First-principles data

Crystal  Symmetry  Theory  Remark  Formation energy referenced to the R-3m phases of Hf2ZnN and Zr2ZnN [meV per atom]
Hf3ZrZn2N2  Cm  r²SCAN+SOC  doubtful: it includes the strain energy of another functional's geometry  -4.498